Calculated properties

Within PBEsol, Li2BC2 [I4/mmm] is found to have a unit cell volume of 94.83 Å³ and a number of atoms in the cell of 10. Pd2Te3 [R-3m] was studied in SevenNet-0 (machine-learned potential), where its unit cell volume (hexagonal axes, 30 atoms) equals 741.4 Å³ and its volume per atom equals 24.71 Å³. BiCd₂O₆V [Cmc2₁] was studied in r2SCAN+rVV10, where its unit cell volume (40 atoms) equals 553.2 Å³ and its volume per atom equals 13.83 Å³. Pt8Ge3Si [Pmm2] was studied in PBEsol, where its unit cell volume equals 182.1 Å³, its number of formula units Z equals 1 and its volume per atom equals 15.17 Å³. Within AM05+SOC, AgCuZr [P6̄m2] is found to have a unit cell volume of 49.27 Å³ and a number of formula units Z of 1. Within SevenNet-l3i5 (machine-learned potential), La2ZnSiO6 [P4/mmm] is found to have a unit cell volume (Z = 1) of 115.3 Å³ and a volume per atom of 11.53 Å³. AgLa₆Pt [I4/mmm] was studied in r²SCAN, where its unit cell volume (16 atoms) equals 512.5 Å³. Within r²SCAN, Ge₂Mn₆P [P6̄2m] is found to have a unit cell volume (Z = 1) of 120.1 Å³. CeYAg4In2 [P4/mmm] was studied in PET-OMat-S (machine-learned potential), where its unit cell volume equals 176.6 Å³ and its number of atoms in the cell equals 8. Within r2SCAN+rVV10, N₆Sr [I422] is found to have a unit cell volume (Z = 2) of 203.6 Å³ and a volume per atom of 14.54 Å³. Within r2SCAN+rVV10, BaC₆ [P6₃/mmc] is found to have a unit cell volume of 170.0 Å³ and a number of atoms in the cell of 14. Within r²SCAN, Cu2MgIn2S5 [C2221] is found to have a unit cell volume (40 atoms) of 860.0 Å³.